DFT results

We ran r²SCAN on the cubic CoGa4(110) surface (Im-3m) (outermost layer half a plane of Ga, subsurface CoGa2) and found that its moment within spheres of topmost atoms (Co) is 0.29 μB.

We ran r²SCAN+rVV10 on trigonal FrKNaBi (P-3m1) and found that its nearest neighbours (Na–Bi) is 3.33 Å, its nearest neighbours (K–Bi) is 3.70 Å and its nearest neighbours (Fr–K) is 3.96 Å.

When tetragonal SrLa3In4 (P4/mmm) is calculated with r²SCAN, the elastic constant (C11) is 88.2 GPa, the elastic constant (C12) is 9.7 GPa, the elastic constant (C13) is 40.2 GPa, the elastic constant (C33) is 58.6 GPa, the elastic constant (C44) is 37.4 GPa and the elastic constant (C66) is 11.1 GPa.

When amorphous Ti17.4Ta13.7O68.9 is calculated with r²SCAN+rVV10 (remark: a learned potential made the glass; this method failed its lab check; its conductivities tend to be low), the Allen-Feldman thermal conductivity at 300 K is 0.869 W/(m K) and the thermal diffusivity at 300 K is 0.357 mm²/s.

We ran r²SCAN on SrNb4O11 (P6322) and found that its strongest infrared line is 64 cm-1, its strongest infrared line's intensity is 5265 km/mol, its total infrared intensity is 36133 km/mol and its highest polar longitudinal frequency is 869 cm-1.

We ran BLYP on trigonal ordered Mg0.75Zn0.25O (P3m1) (-2% uniaxial strain along [0001]) and found that its volume is 12 Å³/atom.

When the hexagonal TiTa2N3(10-10) surface (P6_3/mmc) is calculated with r²SCAN, the work function is 3.8 eV.

We ran r²SCAN on tetragonal ScFe2Si2 (I4/mmm) and found that its mean interband ε2 from 800 to 2500 nm is 29.